DFT results

## ScCrF5 in C2/c
r2SCAN+rVV10 results
unit cell volume: 394.8 Å³
number of formula units Z: 4

## hafnium lead carbide (Hf2PbC) in P63/mmc
r2SCAN+SOC results
unit cell volume: 142.7 Å³
number of atoms in the cell: 8
volume per atom: 17.84 Å³

## Ga4GeSb2Te in I-42m
GGA-PBEsol results
unit cell volume: 438.5 Å³
number of atoms in the cell: 16

## ZrTi2Ru in Immm
r²SCAN results
unit cell volume: 137.9 Å³
number of atoms in the cell: 8

## ScIn4S6 in C2/m
GGA-PBEsol results
unit cell volume (22 atoms): 488.0 Å³

## Ti6PoS14 in R-3
HSE06+D3 results
unit cell volume (hexagonal axes, Z = 3): 1319 Å³

## V3WCo4Ge4 in Pm
GGA-PBEsol results
unit cell volume (12 atoms): 151.0 Å³
volume per atom: 12.58 Å³

## In2AlN2Sb in I-4m2
GGA-PBEsol results
unit cell volume (Z = 2): 217.8 Å³
volume per atom: 18.15 Å³

## Ti2O(PO4)2 in C2/m
r²SCAN results
unit cell volume (52 atoms): 596.4 Å³

## SbGaSe2Te in R3m
HSE06+D3 results
unit cell volume (hexagonal axes, 15 atoms): 425.0 Å³

## Re2Co2Pd2GaAl in P-4m2
r²SCAN results
unit cell volume: 108.9 Å³
number of formula units Z: 1

## FeCuAl in P4/nmm
SevenNet-0 (machine-learned potential) results
unit cell volume (6 atoms): 72.79 Å³
volume per atom: 12.13 Å³

## CoAg in P3m1
MACE-MPA-0 (machine-learned potential) results
unit cell volume (Z = 2): 59.03 Å³

## tetragonal GeP in I4mm
r²SCAN results
unit cell volume: 71.35 Å³
number of atoms in the cell: 4

## MnAu6Al2 in C2/m
r²SCAN results
unit cell volume: 298.1 Å³
number of atoms in the cell: 18
volume per atom: 16.56 Å³

## alpha-cristobalite GeO2 in P41212
r²SCAN results
unit cell volume: 176.3 Å³
number of atoms in the cell: 12

## Cu2HgSiSe3S in Pmn21
r²SCAN results
unit cell volume (Z = 2): 346.7 Å³

## Hf2Bi in I4/mmm
r2SCAN+rVV10 results
unit cell volume (12 atoms): 275.8 Å³

## Pt3Tl2 in P63/mmc
r²SCAN results
unit cell volume (Z = 4): 479.8 Å³

## SnHfGe2 in R3m
LAK results
unit cell volume (hexagonal axes, 12 atoms): 364.4 Å³

## zinc blende beryllium sulphide in F-43m
MS2 results
unit cell volume (8 atoms): 114.1 Å³

## LiCaPuCl6 in P-31c
r2SCAN+rVV10 results
unit cell volume: 461.3 Å³
number of formula units Z: 2
volume per atom: 25.63 Å³

## SbB3N4 in P-4m2
HSE06 results
unit cell volume: 64.67 Å³
number of formula units Z: 1
volume per atom: 8.084 Å³

## Ag3Al in I4/mmm
SevenNet-l3i5 (machine-learned potential) results
unit cell volume (8 atoms): 138.6 Å³